Simulation summary

According to HSEsol, TlMn2S4 (P2/m) has a cell volume per atom of 22.6 A^3/atom.